DFT results

PBEsol run on LiAu₂Sb₂ (I4/mmm) finished: unit-cell volume (Z = 2) = 244.0 Å³
r2SCAN run on Ni₂ZnSi₂ (P3̄m1) finished: conventional cell volume (5 atoms) = 62.40 Å³, volume per atom = 12.48 Å³
PBE run on Pb₂SSe (P3m1) finished: cell volume V = 139.9 Å³, number of formula units Z = 1
r2SCAN run on V2C (P-3m1) finished: volume of the conventional unit cell = 32.28 Å³, number of atoms in the cell = 3
EAM (force field) run on NiCu3 (P-6m2) finished: unit cell volume = 47.09 Å³, number of formula units Z = 1
r2SCAN+rVV10 run on CsAg₂I₃ (P2₁) finished: cell volume V = 437.0 Å³, number of formula units Z = 2
PBE run on Al₃In (Pm3̄m) finished: unit cell volume = 76.88 Å³, number of formula units Z = 1
r2SCAN run on Ti₂ZrCo₃ (P4/mmm) finished: conventional cell volume (6 atoms) = 82.58 Å³
MACE-MPA-0 (machine-learned potential) run on Cs₃NbO₈ (I4̄2m) finished: unit cell volume (24 atoms) = 480.0 Å³, volume per atom = 20.00 Å³
r2SCAN run on La₂Pd₂O₇ (Fd3̄m) finished: unit-cell volume (Z = 8) = 1161 Å³
r2SCAN run on KBaTiTaO₆ (R3m) finished: unit cell volume (hexagonal axes) = 385.8 Å³, number of formula units Z = 3
WC run on NbSi₃C₂Ge₂ (P4̄m2) finished: unit-cell volume = 116.4 Å³, number of atoms in the cell = 8
vdW-DF2 run on Zr₂TaSi₆ (C222) finished: conventional cell volume (Z = 2) = 306.5 Å³
sX-LDA run on Li₂CdSn (F4̄3m) finished: volume of the unit cell (16 atoms) = 303.6 Å³, volume per atom = 18.97 Å³
r2SCAN run on LiZn(CO₃)(OH) (Pmn2₁) finished: unit cell volume = 166.7 Å³, number of formula units Z = 2
HSE06 run on LaGeSbO₆ (P312) finished: unit cell volume (Z = 1) = 118.7 Å³
PBEsol run on Y₆P₃TeS₂ (C2/m) finished: volume of the conventional unit cell (Z = 2) = 540.3 Å³, volume per atom = 22.51 Å³
r2SCAN+rVV10 run on Ge2TeSe (R3m) finished: conventional cell volume (hexagonal axes, 12 atoms) = 300.8 Å³, volume per atom = 25.07 Å³
LDA run on delafossite CuInO2 (R-3m) finished: conventional cell volume (hexagonal axes, Z = 3) = 161.0 Å³, volume per atom = 13.41 Å³
r2SCANh run on BaSrWMoO₈ (I4̄) finished: cell volume V = 375.8 Å³, number of formula units Z = 2
PBEsol run on La₃NTe (Cmcm) finished: volume of the conventional unit cell (Z = 4) = 510.6 Å³, volume per atom = 25.53 Å³
r2SCAN+U run on Mg5V3O8 (R-3m) finished: volume of the unit cell (hexagonal axes, Z = 3) = 460.8 Å³
AM05 run on NaPbMnH₆ (F4̄3m) finished: unit cell volume = 373.9 Å³, number of atoms in the cell = 36, volume per atom = 10.39 Å³
PET-OMat-S (machine-learned potential) run on Si₂GeN₄ (P2₁/m) finished: conventional cell volume = 158.0 Å³, number of atoms in the cell = 14
PET-OMat-S+D3(BJ) (machine-learned potential) run on MgZnCl₄ (P2/m) finished: unit cell volume = 130.0 Å³, number of formula units Z = 1
MACE-MPA-0+D3(BJ) (machine-learned potential) run on InGaS₂ (P6̄m2) finished: cell volume = 192.7 Å³, number of formula units Z = 2
HSEsol run on Mg₄Cd₈Zn₃BeTe₁₆ (I4̄) finished: unit cell volume = 2024 Å³, number of formula units Z = 2
PBE run on Tl₃SbTe₃ (R3m) finished: conventional cell volume (hexagonal axes) = 793.8 Å³, number of formula units Z = 3, volume per atom = 37.80 Å³
PET-OMAD-S (machine-learned potential) run on Ca5Mg4Y (P4/mmm) finished: volume of the unit cell = 311.5 Å³, number of atoms in the cell = 10
optB88-vdW run on InGa₂AlSe₆ (R3) finished: cell volume (hexagonal axes) = 709.7 Å³, number of atoms in the cell = 30, volume per atom = 23.66 Å³
r2SCAN+SOC run on SbTe₅ (P2/m) finished: cell volume (6 atoms) = 201.1 Å³
MACE-MPA-0 (machine-learned potential) run on HfTiZr₂Se₈ (I4̄2m) finished: cell volume = 577.2 Å³, number of formula units Z = 2, volume per atom = 24.05 Å³